{"compound": "hexagonal Mn-Sn compound MnSn", "space_group": "P6₃/mmc, No. 194", "method": "r2SCAN", "remark": "the magnetic order is undecided", "net magnetic moment [μB per formula unit]": 3.3}